First-principles data

- orthorhombic CaMg<sub>5</sub>In<sub>6</sub> [No. 71]: DFT (r2SCAN) reflectance at a wavelength of 450 nm 77 %, reflectance at a wavelength of 550 nm 76 %, reflectance at a wavelength of 633 nm 77 %, reflectance at a wavelength of 650 nm 77 %
- MnFe2CuN [P4/mmm]: DFT (r2SCAN) reflectance at a wavelength of 450 nm 40 %, reflectance at a wavelength of 550 nm 48 %, reflectance at a wavelength of 633 nm 50 %, reflectance at a wavelength of 650 nm 50 %
- monoclinic Zr<sub>2</sub>Ga<sub>2</sub>Al [No. 12]: DFT (r2SCAN) reflectance at a wavelength of 450 nm 48 %, reflectance at a wavelength of 550 nm 49 %, reflectance at a wavelength of 633 nm 52 %, reflectance at a wavelength of 650 nm 52 %
- cubic Sc<sub>6</sub>In<sub>2</sub>B [No. 225]: DFT (r2SCAN) reflectance at a wavelength of 450 nm 45 %, reflectance at a wavelength of 550 nm 46 %, reflectance at a wavelength of 633 nm 52 %, reflectance at a wavelength of 650 nm 54 %
- ThV2Al20 [Fd-3m]: DFT (r2SCAN) reflectance at a wavelength of 450 nm 60 %, reflectance at a wavelength of 550 nm 69 %, reflectance at a wavelength of 633 nm 70 %, reflectance at a wavelength of 650 nm 72 %
- orthorhombic La<sub>2</sub>AuGe<sub>3</sub> [No. 69]: DFT (r2SCAN) reflectance at a wavelength of 450 nm 43 %, reflectance at a wavelength of 550 nm 46 %, reflectance at a wavelength of 633 nm 48 %, reflectance at a wavelength of 650 nm 48 %
- tetragonal LaMn<sub>2</sub>Si<sub>2</sub>B [No. 123]: DFT (r2SCAN) reflectance at a wavelength of 450 nm 45 %, reflectance at a wavelength of 550 nm 47 %, reflectance at a wavelength of 633 nm 52 %, reflectance at a wavelength of 650 nm 53 %
- La5ScSe6 [C2/m]: r2SCAN+rVV10 reflectance at a wavelength of 450 nm 14 %, reflectance at a wavelength of 550 nm 22 %, reflectance at a wavelength of 633 nm 40 %, reflectance at a wavelength of 650 nm 47 %
- Pt2ZnAl2 [P4/mbm]: DFT (r2SCAN) reflectance at a wavelength of 450 nm 63 %, reflectance at a wavelength of 550 nm 60 %, reflectance at a wavelength of 633 nm 60 %, reflectance at a wavelength of 650 nm 60 %
- tetragonal SrIrCuGe<sub>2</sub> [No. 119]: DFT (r2SCAN) reflectance at a wavelength of 450 nm 43 %, reflectance at a wavelength of 550 nm 31 %, reflectance at a wavelength of 633 nm 41 %, reflectance at a wavelength of 650 nm 48 %
- tetragonal MgVNi<sub>6</sub> [No. 123]: DFT (r2SCAN) reflectance at a wavelength of 450 nm 68 %, reflectance at a wavelength of 550 nm 70 %, reflectance at a wavelength of 633 nm 71 %, reflectance at a wavelength of 650 nm 72 %
- hexagonal YNi<sub>6</sub>P<sub>4</sub> [No. 187]: DFT (r2SCAN) reflectance at a wavelength of 450 nm 41 %, reflectance at a wavelength of 550 nm 42 %, reflectance at a wavelength of 633 nm 46 %, reflectance at a wavelength of 650 nm 46 %
- Sc5Pd2Bi [I4/mcm]: DFT (r2SCAN) reflectance at a wavelength of 450 nm 40 %, reflectance at a wavelength of 550 nm 39 %, reflectance at a wavelength of 633 nm 48 %, reflectance at a wavelength of 650 nm 49 %
- hexagonal YbNi<sub>2</sub>Ge [No. 194]: DFT (r2SCAN) reflectance at a wavelength of 450 nm 43 %, reflectance at a wavelength of 550 nm 48 %, reflectance at a wavelength of 633 nm 57 %, reflectance at a wavelength of 650 nm 60 %
- orthorhombic Mg<sub>6</sub>In<sub>5</sub>Sn [No. 71]: DFT (r2SCAN) reflectance at a wavelength of 450 nm 82 %, reflectance at a wavelength of 550 nm 82 %, reflectance at a wavelength of 633 nm 79 %, reflectance at a wavelength of 650 nm 78 %
- hexagonal YMnGe<sub>3</sub> [No. 194]: DFT (r2SCAN) reflectance at a wavelength of 450 nm 54 %, reflectance at a wavelength of 550 nm 54 %, reflectance at a wavelength of 633 nm 55 %, reflectance at a wavelength of 650 nm 54 %